{"formula": "orthorhombic Sn2Pt2Mg", "sg": "Pmmn", "xc": "DFT-r2SCAN", "Fermi-level DOS including spin-orbit effects [per eV per atom]": 0.29}
{"formula": "orthorhombic Ba2TeBr2F", "sg": "Ibam", "xc": "r²SCAN+rVV10", "4p-projected electron count per Br site in the occupied bands": 5.7, "occupied Br 4p band centre relative to EF [eV]": -3.02, "2p-projected electron count per F site in the occupied bands": 5.7, "occupied F 2p band centre relative to EF [eV]": -5.12}
{"formula": "MoPt2", "sg": "I4/mmm", "xc": "DFT-r2SCAN", "asymmetry parameter of the electric field gradient at Mo": 0.00}
{"formula": "Ti5Si4(001)/barium hydride iodide (001)", "xc": "r²SCAN+rVV10", "shortest interatomic distance across the interface [Å]": 3.02, "interfacial dipole energy [eV]": 0.37}
{"formula": "YAm2O6", "sg": "Immm", "xc": "DFT-r2SCAN", "E_form [eV/atom]": -3.2}
{"formula": "tetragonal Rh2NiFe", "sg": "P4/mmm", "xc": "DFT-r2SCAN", "CIELAB lightness L*": 87, "redness (a*)": 0.00, "CIELAB b* (+ yellow, − blue)": 1, "chroma (C*ab)": 1}
{"formula": "tetragonal Ga2FeSe4", "sg": "I-4", "xc": "DFT-r2SCAN", "K0 [GPa]": 41}
{"formula": "trigonal InRh3Sc2", "sg": "P-3m1", "xc": "DFT-r2SCAN", "free-carrier plasma frequency [eV]": 2.2, "RMS Fermi speed [×10⁶ m/s]": 0.40, "density of states at the Fermi level for both spins [per eV per atom]": 0.18, "λe-ph": 0.07, "transport electron-phonon coupling constant": 0.07, "phonon energy at 50% of the integrated transport EPC strength λtr [meV]": 18}